First-principles data

trigonal Nb10Ge7 in P-31m was studied in r²SCAN, where its ħω_p,a equals 2.8 eV and its ωp (E ∥ c) equals 2.6 eV.
monoclinic Ta3Mo in P2_1/m was studied in r²SCAN, where its DOS at the Fermi level (SOC included) equals 0.86 per eV per atom.
Within r²SCAN, orthorhombic SrAg2O3 in Pmmn is found to have a width of the photon-energy range with hyperbolic dispersion of 2.52 eV and a mean imaginary part of the interband dielectric function from 800 to 2500 nm of 0.20.
tetragonal ZrRhAu in I4mm was studied in r²SCAN (remark: elastically unstable), where its 11 component of the elastic stiffness tensor in Voigt notation equals 164 GPa, its 12 component of the elastic stiffness tensor in Voigt notation equals 219 GPa, its 13 component of the elastic stiffness tensor in Voigt notation equals 125 GPa, its 33 component of the elastic stiffness tensor in Voigt notation equals 240 GPa, its 44 component of the elastic stiffness tensor in Voigt notation equals 61.7 GPa and its 66 component of the elastic stiffness tensor in Voigt notation equals 101 GPa.
Within r²SCAN+rVV10, BaGdAgS3 in Cmcm is found to have a density of states effective mass for electrons of 0.83 mₑ, an effective density of states in the conduction band at 300 K of 1.9e+19 per cm³, an E(next same-spin CB) − E(lowest CB) of 0.28 eV, an effective hole mass of 0.92 mₑ, a mdh* of 0.96 mₑ and an effective valence band density of states (300 K) of 2.4e+19 per cm³.
hexagonal Zr6RhTe2 in P-62m was studied in r²SCAN, where its absorptive part of the interband relative permittivity at 0.5 eV equals 44, its absorptive part of the interband relative permittivity at 0.75 eV equals 47, its absorptive part of the interband relative permittivity at 1 eV equals 31, its absorptive part of the interband relative permittivity at 1.25 eV equals 38, its absorptive part of the interband relative permittivity at 1.5 eV equals 32 and its absorptive part of the interband relative permittivity at 2 eV equals 24.
CrPt2Zn in I4/mmm was studied in r²SCAN, where its net magnetization equals 0.0 Bohr magnetons per atom.
Within PBEsol, cubic NbCoSi in F-43m (+3% uniaxial strain parallel to [111]) (remark: without LO-TO splitting) is found to have a highest optical phonon frequency at Γ of 338 cm^-1.
Within r²SCAN + SOC, rhombohedral Ti2Co4GaGe in R-3m is found to have an orbital magnetic moment of titanium with spins along c of -0.006 μ_B and a Ti orbital magnetic moment (spin quantization axis along a) of -0.006 μ_B.
Within r²SCAN, rhombohedral Al2CO in R-3m (T/K = 300) is found to have a Λ_median of heat-carrying phonons of 17 nm, a median group velocity of heat-carrying phonons of 5.2 km s⁻¹ and a κ-weighted median phonon relaxation time of 3.3 ps.
Within r²SCAN+rVV10, the (101) face of tetragonal Cu2MgSiTe4 in I-42m (terminated by a half layer of Mg, with Te beneath) is found to have a theoretical band gap at the surface of 1.02 eV.
AgPt2S4 in P2/m was studied in r²SCAN + SOC (remark: The undoped crystal's own electrons and holes change the coefficient by 10 μV/K or more up to 10¹⁸ per cm³ at 600 K and up to 10¹⁹ at 900 K, and the second set's often at heavier doping and lower temperature too. Those values, of which some even have their sign reversed, hang on the gap, and on giving electrons and holes the same relaxation time. r2SCAN usually makes a gap too narrow. HSE06 gives these bands a gap of 1.12 eV), where its intrinsic σ/τ at 300 K equals 0.00017 ×10¹⁸ per Ω m s, its intrinsic σ/τ at 600 K equals 0.051 ×10¹⁸ per Ω m s and its intrinsic σ/τ at 900 K equals 0.45 ×10¹⁸ per Ω m s.
Within r²SCAN+rVV10, monoclinic Cs2LiPa2Se6 in C2/m is found to have a Pa–Se nearest-neighbor distance of 2.80 Å, a Li–Se nearest-neighbor distance of 2.91 Å and a Cs–Se nearest-neighbor distance of 3.58 Å.
PbAlAtO6 in P312 was studied in r²SCAN, where its electron eff. mass (ab plane) equals 0.57 mₑ and its c-axis electron effective mass equals 0.34 mₑ.
Within r²SCAN, Sr2CuGaO3S in P4/nmm is found to have a splitting of the top two valence bands of 0.00 eV.
Within r²SCAN, orthorhombic Zr3Ti2Co3 in Cmcm is found to have a N(EF) of 0.91 per eV per atom.
Within r²SCAN with HSE06 band edges, V_Zn in tetragonal Ba3ZnON2 in P4/mmm (at the defect's most favorable μ limit) is found to have a formation energy in the +4 charge state with the Fermi level at the valence band maximum of -1.79 eV, a formation energy in the +3 charge state with the Fermi level at the valence band maximum of -1.66 eV, a formation energy in the +2 charge state with the Fermi level at the valence band maximum of -1.19 eV and a formation energy in the 0 charge state with the Fermi level at the valence band maximum of 1.21 eV.
Within MACE-MPA-0+D3(BJ) (machine-learned potential), a 2D slab of monoclinic CaThI6 in C2/m (2 layers thick) is found to have a cleaving energy of 0.2 J/m².
Within r²SCAN, rhombohedral Mo3Co3Al2 in R32 is found to have a near-Fermi-level density of states (DOS, window half-width ≈ 0.2 eV) of 0.850 states/eV per atom.
Within r²SCAN+rVV10, trigonal Cs3KAg2H6 in P-3m1 is found to have an Ag–H nearest-neighbor distance of 1.77 Å, a K–H nearest-neighbor distance of 2.68 Å and a Cs–H nearest-neighbor distance of 2.96 Å.
Within optB86b-vdW, orthorhombic In5As4P in Imm2 (remark: doubtful: it includes the strain energy of another functional's geometry) is found to have an E_form of -0.2 eV/atom.
monoclinic SrScO(AsO4) in C2/c was studied in r²SCAN, where its pressure derivative of the band gap equals 13.9 meV/GPa, its theoretical V(dE_g/dV) equals -1.32 eV, its theoretical logarithmic volume derivative of the minimum direct bandgap equals -1.32 eV and its bulk modulus (K) equals 95.5 GPa.
Sc2CH2 in P-3m1 was studied in r²SCAN, where its cell volume per atom equals 11 A^3/atom.
ZnSeO4 in Pnma was studied in r²SCAN, where its E_above_hull equals 0.0 meV per atom, its E_coh per atom equals 3.59 eV/atom and its theoretical density equals 4.63 g cm⁻³.
Within r²SCAN+rVV10, orthorhombic K2MnSe2 in Ibam is found to have an average net Bader charge per K atom of 0.80 e, an average net Bader charge per Mn atom of 1.01 e and an average net Bader charge per Se atom of -1.30 e.
Within r²SCAN+rVV10, Cu3AsP in R-3m is found to have a theoretical density of 6.80 g cm⁻³, an E_coh per atom of 3.81 eV/atom and a DOS at the Fermi level of 0.395 per eV per atom.
Within r²SCAN, tetragonal NbNi15Sn4 in P4/mmm is found to have a Nb 4d partial density of states at the Fermi level per eV per Nb atom of 0.12, a Ni 3d partial density of states at the Fermi level per eV per Ni atom of 0.21, a Sn 5s partial density of states at the Fermi level per eV per Sn atom of 0.002 and a Sn 5p partial density of states at the Fermi level per eV per Sn atom of 0.15.
tetragonal NdNi2Si2 in I4/mmm was studied in r²SCAN, where its average atomic basin volume of neodymium from Bader analysis equals 18.0 Å³, its average atomic basin volume of nickel from Bader analysis equals 14.0 Å³ and its average atomic basin volume of silicon from Bader analysis equals 16.0 Å³.
Mg2Ni3In2 in R-3m was studied in r²SCAN, where its volume-normalised absorption cross-section of a small spherical particle in water over 400–700 nm equals 20 μm²/μm³ and its volume-normalised absorption cross-section of a small spherical particle in water over 700–1350 nm equals 5.5 μm²/μm³.
Within PBEsol, FeCo4Cu3 in Pmmm is found to have a net magnetization of 1.1 Bohr magnetons per atom.
TiCoRuGa in F-43m was studied in r²SCAN, where its E_form equals -0.6 eV/atom.
Within r²SCAN, tetragonal SnGe3 in P-4m2 (T/K = 600) (remark: metallic, and in good metals electrons carry most of the heat; the lattice part leaves out scattering by electrons, so may be too high) is found to have a lattice thermal conductivity along the a axis of 15 W/m·K, a κ_lat (b axis) of 15 W/m·K and a c-axis phonon thermal conductivity kph of 12 W/m·K.